Calculated properties

DFT-r2SCAN predicts that VCuRb2S4 in Fddd has a heat of formation of -1.22 eV/atom.
DFT-r2SCAN gives PtFe8Nb3 in P3m1 a heat of formation of -0.08 eV/atom.
DFT-r2SCAN gives MoV4Hf in F-43m a heat of formation of -0.02 eV/atom.
DFT-r2SCAN predicts that Ag3Ca2 in Cmce has a heat of formation of -0.26 eV/atom.